Calculated properties

Within r2SCAN meta-GGA, Mn3Ni [P63/mmc] is found to have a total magnetic moment of 3.55 μB per formula unit.
Bi2Co2VTi [P-4m2, no. 115] was studied in MS0 (remark: doubtful; another spin order may be lower), where its total spin moment per formula unit equals 1.00 μB.